Calculated properties

Q: What does r²SCANh give for Nb3Au intermetallic [#223]?
A: The volume of the conventional unit cell (Z = 2) is 141.8 Å³ and the volume per atom is 17.72 Å³.

Q: What does DFT (r2SCAN) give for rubidium strontium zinc fluoride (RbSrZnF6) [#74]?
A: The volume of the conventional unit cell is 589.7 Å³, the number of atoms in the cell is 36 and the volume per atom is 16.38 Å³.

Q: What does DFT (r2SCAN) give for Zn3MnSe4 [P-43m]?
A: The volume of the conventional unit cell (Z = 1) is 187.1 Å³.

Q: What does PET-OMat-S (machine-learned potential) give for barium zirconium sulfide (BaZrS3) [#194]?
A: The volume of the conventional unit cell (Z = 2) is 259.9 Å³ and the volume per atom is 25.99 Å³.